FePd2Cu (P4/mmm), uniaxial strain ε = -0.75% along [001]; r2SCAN meta-GGA (remark: without LO-TO splitting); ω_max(Γ) 255 cm^-1
C11H12OS2 (P-1); r2SCAN+rVV10; modulus of elasticity in shear 4.6 GPa; Young's modulus 12.2 GPa; Poisson's ratio 0.32; mass density 1.41 g/cm³; modulus of hydrostatic compression 10.4 GPa; universal elastic anisotropy index 3.9
NaLuS2 (R-3m), native S interstitial; HSE06 hybrid DFT; (2+/+) thermodynamic transition level above the valence band edge 0.26 eV; (2+/+) thermodynamic transition level below the conduction band edge 3.02 eV; (+/0) thermodynamic transition level above the valence band edge 0.39 eV; (+/0) thermodynamic transition level below the conduction band edge 2.89 eV; (0/2−) thermodynamic transition level above the valence band edge 3.16 eV; (0/2−) thermodynamic transition level below the conduction band edge 0.12 eV
Hf3ZrMo2N6 (P-6m2); MACE-MPA-0 (machine-learned potential); formation energy -1.2 eV atom⁻¹
Al4V2O9 (P-3c1); r2SCAN+U; energy offset ΔE to the next same-spin valence band 0.00 eV
Ca8MgPt2 (C2/m); r2SCAN meta-GGA; spectral reflectance R(λ) at 450 nm 54 %; spectral reflectance R(λ) at 550 nm 66 %; spectral reflectance R(λ) at 633 nm 67 %; spectral reflectance R(λ) at 650 nm 68 %
Ni5Rh2Zn (Fmmm); r2SCAN meta-GGA; Ni 3d PDOS per atom integrated over occupied states 8.8; occupied Ni 3d band centre relative to EF -2.13 eV; Rh 4d PDOS per atom integrated over occupied states 8.4; occupied Rh 4d band centre relative to EF -3.10 eV; Zn 3d PDOS per atom integrated over occupied states 10; occupied Zn 3d band centre relative to EF -7.35 eV
HoPSe4 (P-1); r2SCAN+rVV10; electron effective mass along an axis tilted 9 degrees from [110] 0.51 m_e; electron effective mass along an axis tilted 18 degrees from [1−10] 0.62 m_e; electron effective mass along a direction 18° from the reciprocal axis c* 2.3 m_e
La6IrCl11 (C2/m); r2SCAN+rVV10; mh* along c 1.8 m_e; hole effective mass along a* 46 m_e
AgPd2Te6 (C2/m); r2SCAN+rVV10; Bader partial charge averaged over Ag sites 0.15 e; Bader partial charge averaged over Pd sites -0.15 e; Bader partial charge averaged over Te sites 0.03 e
zircon-type ZrSiO4, native Zr interstitial, at the chemical potential limit most favorable to the defect; r2SCAN with HSE06 band edges; defect formation energy at the valence band maximum (q = +4) -8.38 eV; defect formation energy at the valence band maximum (q = +3) -5.61 eV; defect formation energy at the valence band maximum (q = +2) -1.93 eV; defect formation energy at the valence band maximum (q = +1) 2.72 eV; defect formation energy at the valence band maximum (q = 0) 7.91 eV; defect formation energy at the valence band maximum (q = -1) 13.73 eV
Cu2SiSe2S (Cmc2_1); r2SCAN meta-GGA; copper electric field gradient (Vzz) 1.50 ×10²¹ V/m²; asymmetry parameter of the electric field gradient at Cu 0.54; Cu quadrupolar coupling constant CQ (absolute value) 7.97 MHz; maximum copper nuclear quadrupole resonance (NQR) frequency 4.18 MHz; silicon electric field gradient (Vzz) -3.23 ×10²¹ V/m²; asymmetry parameter of the electric field gradient at Si 0.72
Nb2Ta4Mo3 (P-3m1); PET-OMAD-S (machine-learned potential); lowest optical phonon frequency at Γ (imaginary shown as negative) 79.94 cm^-1
MgCd3Se4 (P-43m), Nd on Cd's site; r2SCAN+rVV10 with HSE06 band edges (remark: 4f levels left out); (+/0) thermodynamic transition level above the valence band edge 2.01 eV; (+/0) thermodynamic transition level below the conduction band edge 0.02 eV
BiSn3S6 (P2_1/m); r2SCAN+rVV10; average atomic basin volume of bismuth from Bader analysis 21.9 Å3; average atomic basin volume of tin from Bader analysis 19.2 Å3; average atomic basin volume of sulfur from Bader analysis 27.5 Å3
BaCeS3 (Pnma); r2SCAN+rVV10; E_hull 19 meV per atom; E_coh 5.40 eV atom⁻¹; mass density 4.39 g/cm³